Calculated properties

With DFT (r2SCAN), we obtain for Co10Ni3Pt3 (Imm2) a density of states within about 0.4 eV of the Fermi level of 0.876 states/eV per atom, a spin polarisation near the Fermi level of -68.41 %, a largest spin moment on one atom of 2.030 μB and an energy of mixing from Co5Pt3 and Co5Ni3 in the Cmmm structure of 3.930 meV/atom.

Calculations on Pd2Pb2SeS (P21) (4 + 4 superlattice) with MACE-MPA-0 (machine-learned potential) yield a shear modulus (Hill average) of 14.93 GPa, a Young's modulus (Hill average) of 41.30 GPa, a Poisson's ratio (Hill average) of 0.383, a longitudinal speed of sound in a polycrystal of 2.933 km/s, a transverse speed of sound in a polycrystal of 1.278 km/s and an elastic Debye temperature of 152.6 K.

With DFT (r2SCAN), we obtain for Ti5Rh4In (P4/mmm) a log moment slope with log volume of 1.83 and a hydrostatic bulk modulus of 160 GPa.

Calculations on YSc5Al4 (P4/mmm) with DFT (r2SCAN) yield a formation energy of -0.39 eV per atom.

With r2SCAN+rVV10, we obtain for BiAl2Se4 (P4/nnc) (at 600 K) a lattice thermal conductivity of 1.6 W/(m K), an isotopically pure lattice thermal conductivity of 1.7 W/(m K), a lattice thermal conductivity in 100 nm grains of 1.2 W/(m K), a lattice thermal diffusivity of 1.1 mm²/s, an isochoric heat capacity of 1.50 MJ/(m³ K) and a heat capacity weighted anharmonic linewidth percent of frequency of 2.8.

With r2SCAN+rVV10, we obtain for a self-trapped electron in Cd4ZnTe5 (R3m) (remark: no self-trapped carrier was found) a trapping energy of 0.00 eV.

With hybrid DFT (HSE06), we obtain for Li2MgVF6 (R3) a sizes of the largest moments within atomic spheres (V) of 2.29 μB.

With DFT (r2SCAN), we obtain for Pd8Al (I4/mmm) a lattice constant a of 8.285 Å, a lattice constant c of 3.870 Å, a density of 10.98 g/cm³, a mean distance to the nearest neighbour of 2.718 Å and a mean distance from Pd to its 12 nearest neighbours of 2.757 Å.

Calculations on La(OH)2I (P21/m) with DFT (r2SCAN) yield an electron effective mass of 2.50 electron masses.

Calculations on LiLa2RuO6 (P21/c) with PBEsol+DMFT yield a largest lasting moment of a d shell in the paramagnet of 2.322 μB and a largest instantaneous moment of a d shell of 2.646 μB.

With PBE0, we obtain for the W_{Hf} defect in ordered Hf0.5Zr0.5O2 (Pc) (an ordered alloy) (remark: some electrons of W_Hf(-3) may be the host's own) a metastable transition level above valence band (-2/-3) of 5.39 eV.

Calculations on SrInGe (Pnma) with DFT (r2SCAN) yield an electrons per atom (filled shells, Ge 4p) of 3.3 and a band centre from the Fermi level (filled shells, Ge 4p) of -2.56 eV.

With DFT (r2SCAN), we obtain for Ca8N4S (F-43m) (at 300 K) a cubic forces at classical thermal displacements percent of harmonic of 20, a four phonon percent of heat carrying phonons scattering of 4 and a tunnelling percent of conductivity of 11.

Calculations on ScW5Mo6 (Immm) with DFT (r2SCAN) yield a reflectance (450 nm) of 54 %, a reflectance (550 nm) of 55 %, a reflectance (633 nm) of 59 % and a reflectance (650 nm) of 60 %.

Calculations on CHN5O2 (P21) with r2SCAN+SOC yield a valence spin splitting of 2 meV and a conduction spin splitting of 0.00 meV.

With DFT (r2SCAN), we obtain for La5Ru2Pd (I4/mcm) a states at the Fermi level per eV per atom of its element (La 5d) of 0.71, a states at the Fermi level per eV per atom of its element (La 4f) of 0.068, a states at the Fermi level per eV per atom of its element (Ru 4d) of 0.25 and a states at the Fermi level per eV per atom of its element (Pd 4d) of 0.10.

With DFT (r2SCAN), we obtain for CrHgO2 (R-3m) (on the lattice of CrZnO2) a density of states within about 0.2 eV of the Fermi level of 0.309 states/eV per atom, a mean Fermi velocity of 3.547 10⁵ m/s, a spin polarisation near the Fermi level of 63.58 % and a largest spin moment on one atom of 2.735 μB.

With HLE17, we obtain for KAuAl2O4 (P-6m2) (1 + 1 superlattice) a calculated band gap of 1.48 eV.

With r2SCAN+rVV10, we obtain for Ag2CuAsS4 (I-4) a volume of 20.6 Å³ per atom.

With DFT (r2SCAN), we obtain for ZnSeO3 (zinc selenite) (P21/c) a gap slope with pressure of -21.2 meV/GPa, a calculated gap slope with log volume of 0.97 eV, a calculated least direct gap slope with log volume of 1.14 eV and a hydrostatic bulk modulus of 45.6 GPa.

With DFT (r2SCAN), we obtain for Lu2AsTe (P63/mmc) a lattice constant a of 4.090 Å, a lattice constant c of 13.82 Å, a density of 9.163 g/cm³ and a mean distance to the nearest neighbour of 2.861 Å.

With DFT (r2SCAN), we obtain for HfTi2NiPd3As4 (Pm) a states at Fermi level with spin-orbit coupling of 0.15 per eV per atom.

Calculations on Sr2GaSnAs (P21/m) with r2SCAN+rVV10 yield a colour CIELAB (L*) of 68, a colour CIELAB (a*) of -1, a colour CIELAB (b*) of 0.00 and a colour CIELAB (C*) of 1.

With r2SCAN+rVV10 shifted to the HSE06 gap, we obtain for Ra2Te3 (P-1) a refractive index at long wavelengths of 2.77, an electronic permittivity of 7.70, a birefringence at long wavelengths of 1.200, a birefringence at 589 nm of 4.001 and an onset of direct absorption at 1 per μm of 1.92 eV.